{"formula": "orthorhombic SrIrSb₂", "sg": "Immm, No. 71", "case": "121Sb Mössbauer spectrum", "xc": "r²SCAN+rVV10", "mean isomer shift δ with respect to InSb [mm/s]": 0.58}